crystal; symmetry; system; theory; isotopically pure lattice thermal conductivity [W/(m K)]; isochoric heat capacity [MJ/(m³ K)]; heat capacity weighted anharmonic linewidth percent of frequency; cubic forces at classical thermal displacements percent of harmonic
Mg4P6ON12; I-43m, no. 217; at 600 K; DFT-r2SCAN; 17; 2.99; 1.2; 15